DFT results

compound  space group  theory  result
Y2CuAl  P4/mmm, tetragonal  HSE12s  cell volume V (Z = 1) 90.80 Å³
LuAlTa2O8  Immm, orthorhombic  DFT-PBEsol  cell volume V 277.0 Å³; number of formula units Z 2
BiNbO4  I41/a, tetragonal  DFT-PBEsol  cell volume V 317.1 Å³; number of atoms in the cell 24
CuZn2AlSe4  I-42m, tetragonal  r²SCANh  cell volume V (16 atoms) 354.2 Å³
ScSbS3  P21/m  DFT-r2SCAN  cell volume V (Z = 2) 241.5 Å³
TlPO3  P-421c, tetragonal  r²SCAN+rVV10  cell volume V (Z = 8) 621.2 Å³
Pt3CuAl2  P3m1, trigonal  DFT-r2SCAN  cell volume V 86.92 Å³; number of atoms in the cell 6
Ni3Bi2S2  C2/m  r²SCAN+rVV10  cell volume V (Z = 4) 504.6 Å³
Zr2NbC3  I4/mmm, tetragonal  DFT-PBEsol  cell volume V (12 atoms) 145.2 Å³
In7As2Sb5  R3m, rhombohedral  DFT-r2SCAN  cell volume V (hexagonal axes, 42 atoms) 1398 Å³
Sn2Hg2ZnS5  I-4m2  DFT-r2SCAN  cell volume V 537.4 Å³; number of atoms in the cell 20
Rh5IrSe8  P2/m, monoclinic  DFT-r2SCAN  cell volume V 782.9 Å³; number of atoms in the cell 42
Pb2TeS  P4/mmm, tetragonal  DFT-r2SCAN  cell volume V 124.6 Å³; number of formula units Z 1
KAlGe  P4/nmm  PW91  cell volume V 157.6 Å³; number of atoms in the cell 6
MgGeSi2N4  I-4  DFT-PBE  cell volume V 186.2 Å³; number of atoms in the cell 16
HfTiCu  P4/nmm  DFT-PBEsol  cell volume V (Z = 2) 98.36 Å³
Sr2ZnSb2  Ibam, orthorhombic  r²SCAN+rVV10  cell volume V (Z = 4) 629.4 Å³
CuPt-type InAlP2  -  DFT-PBEsol  cell volume V (hexagonal axes) 273.7 Å³; number of formula units Z 3; volume per atom 22.81 Å³
Mn2Ge3O8  R-3m  r²SCAN+U+rVV10  cell volume V (hexagonal axes) 416.5 Å³; number of atoms in the cell 39; volume per atom 10.68 Å³
Mg2Cd4ZnSe7  R3m, rhombohedral  PET-MAD-S 1.6+D3(BJ) (machine-learned potential)  cell volume V (hexagonal axes, 42 atoms) 1122 Å³
In6AlN7  C2/m, monoclinic  DFT-PBE  cell volume V (Z = 2) 348.3 Å³
LaY2In3O9  P63cm  DFT-HSE06  cell volume V 433.8 Å³; number of atoms in the cell 30
β-B6O  -  DFT-r2SCAN  cell volume V (Z = 8) 409.4 Å³
Rb4Au2AsP  Amm2, orthorhombic  r²SCAN+rVV10  cell volume V 496.5 Å³; number of formula units Z 2
Ba2CN2Br2  C2/m, monoclinic  DFT-PBEsol  cell volume V (14 atoms) 360.8 Å³
SmPd2Al3  P6/mmm  BLYP  cell volume V 113.0 Å³; number of atoms in the cell 6
PbSnVCl6  P-31c, trigonal  r²SCAN+U+rVV10  cell volume V 488.9 Å³; number of formula units Z 2
Y2Ge3N4  P-4m2, tetragonal  DFT-r2SCAN  cell volume V (36 atoms) 541.8 Å³
HfZrMo2N4  C2, monoclinic  PET-OMat-S (machine-learned potential)  cell volume V (32 atoms) 348.6 Å³
GdRh2BeSi  I4mm, tetragonal  DFT-r2SCAN  cell volume V (10 atoms) 157.3 Å³
BiTeI  P3m1, trigonal  r²SCAN+rVV10  cell volume V 115.3 Å³; number of atoms in the cell 3; volume per atom 38.43 Å³
Ag2HgBr2I2  P1, triclinic  DFT-r2SCAN  cell volume V (7 atoms) 245.9 Å³